Simulation summary

nickel thioindate (NiIn2S4) in P-3m1, no. 164 by HSE06 => calculated minimum direct band gap 1.72 eV